Computed values

triclinic BaK2HfSe3S (space group P1) by DFT (PBEsol) -> shear modulus (Hill average) 10.46 GPa, Young's modulus (Hill average) 27.25 GPa, Poisson's ratio (Hill average) 0.302, longitudinal speed of sound in a polycrystal 2.927 km/s, transverse speed of sound in a polycrystal 1.558 km/s
Ag(111)/Ti2N(111) interface by r²SCAN+rVV10 -> work of separation 2.09 J/m², work of adhesion (at most twice the metal's surface energy) 2.09 J/m², contact angle 46 degrees, spacing 2.40 Å
Ag2CuSn (space group Fm-3m), at 4 GPa by PET-OMat-S (machine-learned potential) -> volume 17 Å³ per atom
Bi2O2S(011) with a FeB(110) overlayer by r²SCAN+rVV10 (remark: this method failed a lab check: work of separation) -> work of separation 1.57 J/m²
orthorhombic AgPdCrO4 (space group Imma) by r²SCAN+U -> gap slope with pressure -1.7 meV/GPa, computed gap slope with log volume 0.28 eV, computed least direct gap slope with log volume 0.40 eV, log moment slope with log volume 0.31, hydrostatic bulk modulus 162 GPa
cubic MgO2, N replacing O by hybrid DFT (HSE06) -> transition level above valence band (+1/0) 1.42 eV, transition level below conduction band (+1/0) 4.93 eV, transition level above valence band (0/-1) 2.88 eV, transition level below conduction band (0/-1) 3.48 eV
tetragonal LaNiRhSbP (space group P4/nmm) by DFT (r2SCAN) -> energy of formation -1.0 eV per atom
SnGe2Br6 (space group C2/m) by hybrid DFT (HSE06) (remark: doubtful) -> hole mass (harmonic mean over directions) 1.567 m_e
triclinic LaAl2B28 (space group P1) by DFT (r2SCAN) -> gap slope with pressure -12.8 meV/GPa, computed gap slope with log volume 2.49 eV, hydrostatic bulk modulus 194 GPa
monoclinic CaAg3In2 (space group C2/m) by DFT (r2SCAN) -> elastic constant (C44) 21.9 GPa, elastic constant (C55) 22.4 GPa, elastic constant (C66) 24.9 GPa, elastic constant (C15) 0.5 GPa, elastic constant (C25) -14.4 GPa, elastic constant (C35) 15.3 GPa
monoclinic W2S3O3 (space group C2/m) by PET-MAD-S 1.6 (machine-learned potential) -> elastic Debye temperature 322.5 K
orthorhombic Sc2Fe3Ge4 (space group Fmmm) by DFT (r2SCAN) -> elastic constant (C44) 63.0 GPa, elastic constant (C55) 60.1 GPa, elastic constant (C66) 70.5 GPa
SnHgS2 (space group R-3m) by DFT (PBEsol) -> lowest optical phonon at the zone centre (negative if imaginary) 20.91 cm⁻¹
SrCaZnN2 (space group I4mm), holes by HSE06 + spin-orbit coupling -> Seebeck coefficient at 900 K (doping 1e+18 per cm³) 736 μV/K, Seebeck coefficient at 900 K (doping 1e+19 per cm³) 537 μV/K, Seebeck coefficient at 900 K (doping 1e+20 per cm³) 340 μV/K, Seebeck coefficient at 900 K (doping 1e+21 per cm³) 149 μV/K
monoclinic Pd4Cu3In2 (space group C2/m), (100) surface plane, film 8.0 angstroms in thickness by hybrid DFT (HSE06) -> work function 4.4 eV
GeV4S8 (space group F-43m) by r²SCAN+U and PBEsol+U -> largest longitudinal e 0.20 C/m², largest longitudinal d 2.2 pC/N, largest shear d 4.4 pC/N, size of hydrostatic d 0.1 pC/N, largest longitudinal g 17.8 mV m/N, largest thickness coupling k2 0.3 %